DFT results

With r²SCAN, we obtain for In2 Mg2 Pt1 Ru1 [P42/nnm, #134] a total spin moment of 0.00 μB/formula unit.
Calculations on akimotoite (MgSiO3) [R-3] with HSE yield a net magnetic moment of 0.00 μB/formula unit.
With r2SCAN+rVV10, we obtain for Al1 In1 Te4 Tl2 [I-42m, #121] a M_tot per f.u. of 0.00 μ_B.
Calculations on Cl3 Lu1 [P63/mmc, #194] with HSE06+D3 yield a net moment per formula unit of 0.00 μB.
Calculations on Li5 Pt1 Sr1 [P4/mmm, #123] with r²SCAN yield a magnetic moment per formula unit of 0.25 μB.
With PBEsol+SOC, we obtain for Cr1 O2 Sn1 [P63/mmc, #194] a magnetic moment per formula unit of 2.95 μB.
Calculations on Ba3SiO [R-3] with r2SCAN+rVV10 (remark: the magnetic order is undecided) yield a total spin moment of 0.00 μB per formula unit.
With r²SCAN, we obtain for cubic NpPd3 a net magnetic moment of 0.00 μB per formula unit.